Simulation summary

Crystal & Space group & Functional & Remark & Result \\
\hline
rhombohedral Zr3ON & R-3, #148 & DFT (PBEsol) & - & unit-cell volume (hexagonal axes, 30 atoms) 421.6 Å³ \\
tetragonal CuCo7 & P4/mmm, #123 & DFT (PBE) & - & unit-cell volume 88.09 Å³; number of atoms in the cell 8 \\
monoclinic CoFe3B4 & Pm, #6 & MACE-MPA-0 (machine-learned potential) & - & cell volume V (Z = 1) 62.06 Å³ \\
orthorhombic La2Ru2Cd & Immm, #71 & DFT (r2SCAN) & - & unit cell volume (10 atoms) 231.2 Å³ \\
Zr4SiC2P & P-6m2 & DFT (r2SCAN) & - & volume of the conventional unit cell 128.4 Å³; number of formula units Z 1 \\
wurtzite aluminum antimonide & - & TPSS & - & volume of the conventional unit cell 119.6 Å³; number of formula units Z 2; volume per atom 29.90 Å³ \\
Ba4InTaO8 & Cmmm & DFT (r2SCAN) & - & unit-cell volume 463.7 Å³; number of atoms in the cell 28 \\
Sc4AsP2Te & Cmmm & r²SCAN+SOC & - & unit-cell volume (16 atoms) 332.9 Å³ \\
cubic Ba2ScRuO6 & Fm-3m, #225 & SevenNet-0 (machine-learned potential) & not the ground state & volume of the unit cell 558.0 Å³; number of formula units Z 4; volume per atom 13.95 Å³ \\
Cd4SnS5 & I4/mmm & MACE-MPA-0 (machine-learned potential) & - & conventional cell volume 432.4 Å³; number of formula units Z 2; volume per atom 21.62 Å³ \\
rhombohedral SrPtGe2 & R-3m, #166 & r²SCAN+rVV10 & - & unit cell volume (hexagonal axes, 12 atoms) 259.7 Å³ \\
rhombohedral Sm18Si4As17 & R-3m, #166 & DFT (r2SCAN) & - & unit cell volume (hexagonal axes) 2978 Å³; number of formula units Z 3; volume per atom 25.45 Å³ \\
orthorhombic WMoRu5Ag & Amm2, #38 & HISS & - & unit cell volume 223.3 Å³; number of atoms in the cell 16; volume per atom 13.96 Å³ \\
trigonal In4Al2AsSb5 & P3m1, #156 & r²SCAN+D3(BJ) & - & volume of the conventional unit cell (Z = 1) 379.1 Å³ \\
Gd2ZnSeS3 & Pc & DFT (PBE) & - & conventional cell volume (14 atoms) 320.2 Å³; volume per atom 22.87 Å³ \\
tetragonal CaMgTe2 & P4/nmm, #129 & r²SCAN+rVV10 & - & unit cell volume (8 atoms) 233.0 Å³ \\
orthorhombic silver metasilicate (Ag2SiO3) & Cmc2_1, #36 & DFT (r2SCAN) & - & cell volume V 322.3 Å³; number of atoms in the cell 24; volume per atom 13.43 Å³ \\
NiAu3 & P4/mmm & DFT (r2SCAN) & - & unit-cell volume (Z = 1) 62.91 Å³ \\
rhombohedral UHf3C4 & R-3m, #166 & DFT (r2SCAN) & - & volume of the unit cell (hexagonal axes, Z = 3) 317.8 Å³ \\
hexagonal actinium bromide (AcBr3) & P6_3/m, #176 & r²SCAN+rVV10 & - & unit cell volume 266.2 Å³; number of formula units Z 2 \\
Ca2Sr2SiGe & P-4m2 & PBEsol+D3 & - & volume of the unit cell (6 atoms) 193.4 Å³ \\
cubic silver phosphate (Ag3PO4) & P-43m, #215 & MACE-MPA-0 (machine-learned potential) & - & volume of the conventional unit cell 120.0 Å³; number of atoms in the cell 8 \\
rhombohedral Ti2NO & R-3m, #166 & SevenNet-0 (machine-learned potential) & - & volume of the conventional unit cell (hexagonal axes, Z = 3) 115.5 Å³ \\
orthorhombic Rb2Sr8Si3S5 & Fmm2, #42 & MACE-MPA-0 (machine-learned potential) & - & conventional cell volume 2206 Å³; number of formula units Z 4 \\